Calculated properties

| Compound | Space group | Theory | Result |
|---|---|---|---|
| monoclinic InAsS | No. 11 | DFT-HSE06 | unit-cell volume (Z = 2) 137.3 Å³ |
| tetragonal CsCaTaO4 | No. 129 | DFT-r2SCAN | unit cell volume (14 atoms) 224.3 Å³ |
| YNb2O6 | C2/m | DFT-r2SCAN | unit-cell volume (18 atoms) 244.6 Å³ |
| monoclinic ZrTa2SnSe8 | No. 10 | r2SCAN+rVV10 | unit cell volume (Z = 1) 296.4 Å³; volume per atom 24.70 Å³ |
| rhombohedral Na4Sc3RuO8 | No. 166 | DFT-r2SCAN | volume of the unit cell (hexagonal axes) 545.8 Å³; number of atoms in the cell 48 |
| Mg4Pt2GaSn | P-6m2 | MACE-MPA-0 (machine-learned potential) | unit cell volume 151.8 Å³; number of atoms in the cell 8; volume per atom 18.97 Å³ |
| L10 NbIr | - | vdW-DF-cx | volume of the conventional unit cell (2 atoms) 31.33 Å³ |
| Pb5Nb3O12F | P63/m | DFT-r2SCAN | volume of the unit cell (42 atoms) 727.9 Å³; volume per atom 17.33 Å³ |
| tetragonal Mg2NiRhSb2 | No. 115 | DFT-r2SCAN | volume of the unit cell 114.5 Å³; number of atoms in the cell 6 |
| monoclinic In3GaNAs3 | No. 8 | DFT-PBEsol | volume of the conventional unit cell (16 atoms) 370.7 Å³ |
| Hg2ReO5 | P21/c | DFT-r2SCAN | unit-cell volume (32 atoms) 625.3 Å³ |
| Th2C3 | I-43d | DFT-r2SCAN | unit cell volume (40 atoms) 629.2 Å³ |
| Ti8AgAuIn6 | I4/mmm | DFT-PBEsol | volume of the unit cell 571.4 Å³; number of formula units Z 2 |
| orthorhombic TiMoGe2Si2 | No. 22 | DFT (LDA) | conventional cell volume 337.1 Å³; number of formula units Z 4 |
| KTaO3 | Pm-3m | MS2 | unit cell volume (Z = 1) 63.35 Å³ |
| trigonal IrPt2 | No. 164 | LAK | conventional cell volume (3 atoms) 46.64 Å³ |
| cubic ZrNbVW | No. 216 | MACE-MPA-0 (machine-learned potential) | unit cell volume (Z = 4) 278.1 Å³ |
| cubic Hf3N4 | - | DFT-r2SCAN | cell volume V (Z = 4) 301.8 Å³ |
| orthorhombic Au3Cu3Sn2 | No. 25 | MACE-MPA-0 (machine-learned potential) | cell volume V (Z = 1) 142.1 Å³ |
| monoclinic Rh3Ni2 | No. 12 | PET-OMat-S (machine-learned potential) | cell volume V 128.2 Å³; number of atoms in the cell 10 |
| orthorhombic TiMoSi4 | No. 22 | PET-OMAD-S (machine-learned potential) | unit cell volume 323.8 Å³; number of atoms in the cell 24 |
| tetragonal NiHgGa | No. 131 | PET-OMat-S (machine-learned potential) | cell volume V 107.9 Å³; number of atoms in the cell 6 |
| orthorhombic Co9Pd | No. 38 | DFT-r2SCAN | cell volume (Z = 2) 223.0 Å³ |
| Ta2MoOs | Fm-3m | DFT-r2SCAN | conventional cell volume 259.4 Å³; number of atoms in the cell 16 |